Calculated properties

MACE-MPA-0 (machine-learned potential) predicts that Pd2Pt2Ni4SiGe3 [Pm] has a unit cell volume (12 atoms) of 164.0 Å³ and a volume per atom of 13.66 Å³.
r2SCAN+rVV10 predicts that Ni$_{4}$Be$_{3}$Ge [P4/mmm, #123] has a unit cell volume (8 atoms) of 76.32 Å³.